DFT results

rutile GeO2, complex formed by a F-for-O substitution and a F-for-O substitution by DFT-HSE06 -> magnetic moment (q = +2) 0 μ_B
Ba4Ta2O9 (space group P63/m, no. 176), conduction electrons by r2SCAN + spin-orbit coupling -> highest power factor normalised by the relaxation time at room temperature 16 ×10¹⁰ W/(m K² s), highest power factor normalised by the relaxation time at 600 K 27 ×10¹⁰ W/(m K² s), highest power factor normalised by the relaxation time at 900 K 32 ×10¹⁰ W/(m K² s)